DFT results

formula, symmetry, method, theoretical band gap by G0W0 [eV]
PbSn4Te5, R-3m, G₀W₀@r2SCAN, 0.36
monoclinic Sr7W4O19, "C2/m, monoclinic", G₀W₀@r2SCAN, 4.72
orthorhombic Na4(AsO4)(OH), "Pnma, orthorhombic", G₀W₀@r2SCAN, 7.41
tetragonal RbB5C, "P4/m, tetragonal", G₀W₀@r2SCAN, 2.23
monoclinic CaMg5O6, "C2/m, monoclinic", G₀W₀@r2SCAN, 7.60
tetragonal Mg2CdZnO4, "I-42m, tetragonal", G₀W₀@r2SCAN, 3.67